Calculated properties

Task: estimate the r²SCAN result for HfTi3Ru2 (space group P4/mmm).
Answer: interband ε2 (3 eV) 25 and interband ε2 (5 eV) 12